DFT results

SnGe2O6 (space group P42/mnm), (100) surface / r²SCAN+rVV10 / γ_surf 1.44 J m⁻²
CrFe2Pd8 (space group C2/m), (001) surface, t_film = 11.6 Å / r²SCAN+rVV10 (remark: not the ground state; doubtful: it includes the strain energy of another functional's geometry) / γ_surf 2.15 J m⁻²
Co8Ge (space group I4/mmm), (110) surface / r2SCAN / γ_surf 1.96 J m⁻²
MgScS2 (space group R-3m), (11-20) surface, t_film = 5.4 Å / PBEsol / γ_surf 1.13 J m⁻²